Task: estimate the r²SCAN result for barium cerium tin oxide (Ba2CeSnO6) in C2/m.
Answer: calculated least direct gap 2.62 eV

Task: estimate the r²SCAN+U result for sodium vanadium fluoride (NaV2F6) in P4_2/mnm.
Answer: largest atomic moment 2.11 μB, magnetisation 0.52 T and lead of parallel spins over the best other order 11 meV per magnetic atom

Q: What does rVV10 give for face-centered cubic Re?
A: The calculated band gap is 0.0 eV.
When Re (phase not stated) is measured, the band gap is 0 eV (a metal, no gap).

Task: estimate the GGA-PBE result for alpha-Ge (+0.75% biaxial strain in the (001) plane).
Answer: energy relative to the unstrained cell 0.945 meV/atom and mean in-plane stress, positive in tension 0.810 GPa

Q: What does r²SCAN give for lithium lanthanum antimonide (LiLaSb2) in P4/nmm?
A: The energy above competing phases is -35 meV/atom and the states at Fermi level is 0.15 per eV per atom.

Task: estimate the r²SCAN result for aluminum vanadium oxide (Al2VO4) in P4_122.
Answer: volume 10 Å³ per atom

Q: What does r²SCAN give for the La-Pd-Sn compound La2PdSn4 in Amm2?
A: The formation energy is -0.8 eV per atom.

Task: estimate the a learned potential, quasi-harmonic to first order, on a structure that the potential relaxed and DFT didn't result for sodium platinum germanide (Na5Pt6Ge6) in Im-3m.
Answer: mean linear thermal expansion at 300 K by a learned potential 16.2 10⁻⁶/K, mean linear thermal expansion from 300 to 1000 K by a learned potential 16.7 10⁻⁶/K, mean Grüneisen parameter at 300 K by a learned potential 1.49, thermal pressure coefficient at 300 K by a learned potential 3.19 MPa/K, thermal expansion along a at 300 K by a learned potential 16.2 10⁻⁶/K and thermal expansion along b at 300 K by a learned potential 16.2 10⁻⁶/K

Task: estimate the SevenNet-l3i5+D3(BJ) (machine-learned potential) result for a nanosheet of ordered Hf0.6Zr0.4S2 in C2/m (2 layers).
Answer: cleavage energy 0.4 J/m²

Q: What does r²SCAN give for sodium manganese antimonide (Na3MnSb2) in I-42d?
A: The magnetic moment is 0.7 μB per atom.

Q: What does r²SCAN give for strontium chromium titanium oxide (Sr2CrTiO6) in P4/mbm?
A: The largest atomic moment is 1.63 μB and the magnetisation is 0.00 T.

Q: What does PBE+D3(BJ) give for ordered ZnS0.5Se0.5 in P3m1 (-1.5% biaxial strain in the (0001) plane, other dimensions held)?
A: The energy relative to the unstrained cell is 5.731 meV/atom and the mean in-plane stress, positive in tension is -2.638 GPa.

Q: What does r²SCAN+rVV10 give for yttrium rhodium silicide (YRh3Si2) in Imma?
A: The highest plasma frequency is 3.82 eV and the ratio of the highest to the middle plasma frequency is 2.0.

Task: estimate the GGA-PBEsol result for D022 TiAl3 in I4/mmm (+0.75% biaxial strain in the (001) plane).
Answer: phonon-limited resistivity at 300 K 11 μΩ cm
As measured, TiAl3 (I4/mmm) has a resistivity of 20 μΩ cm (film, approximate value).

Q: What does r²SCAN+rVV10 give for potassium sodium niobium oxide (KNa2Nb3O9) in P3c1?
A: The magnetic moment is 0.0 μB per atom.

Q: What does r²SCAN, for the best-conducting or the mean polarisation give for magnesium palladium antimonide (MgPd2Sb) in Fm-3m?
A: The energy of the lowest plasmon for the best-conducting or the mean polarisation is 15.87 eV.

Task: estimate the GGA-PBE result for potassium niobium tungsten oxide (K2NbWO6) in Fm-3m.
Answer: shear modulus 118 GPa and Young's modulus 292 GPa

Q: What does DFT-LDA give for Al3BN2P2 in P-4m2?
A: The elastic constant C33 is 221.5 GPa, the elastic constant C44 is 130.8 GPa, the Poisson's ratio (Hill average) is 0.232, the Vickers hardness (empirical estimate) is 15.14 GPa, the longitudinal speed of sound in a polycrystal is 9.772 km/s and the transverse speed of sound in a polycrystal is 5.770 km/s.

Q: What does r²SCAN+rVV10 give for Cs2NaRhF6 in R-3m?
A: The density is 5.00 g/cm³, the energy above competing phases is -53 meV/atom and the cohesive energy is 4.07 eV/atom.

Q: What does GGA-PBEsol give for antifluorite Li2S (-3% uniaxial strain along [111])?
A: The lowest optical phonon at the zone centre (negative if imaginary) is 336.8 cm⁻¹, the mean lattice thermal conductivity at 300 K is 14.03 W/(m K), the lattice thermal conductivity across the c axis at 300 K is 13.64 W/(m K), the lattice thermal conductivity along the c axis at 300 K is 14.79 W/(m K) and the mean lattice thermal conductivity at 300 K with a single isotope of each element is 14.61 W/(m K).

Task: estimate the GGA-PBE result for a (110) slab of vanadium tantalum carbide (VTaC2) in P4/mmm (4.4 Å film).
Answer: mean distance to the nearest neighbour 2.074 Å, distance between the film's outermost nuclei 2.212 Å and shortest distance between two atoms 2.034 Å

Task: estimate the r²SCAN+U result for As2 Co1 O6 in P-31m.
Answer: density 5.66 g/cm³ and energy above competing phases -62 meV/atom

Task: estimate the r²SCAN+D3 result for MgF2·5H2O in Pbcn.
Answer: energy above competing phases 28 meV/atom

Q: What does GGA-PBE give for ordered Mg0.5Cd0.25Zn0.25O in P4/mmm (-1% biaxial strain in the (100) plane) (remark: without LO-TO splitting)?
A: The highest zone-center phonon is 569 cm⁻¹.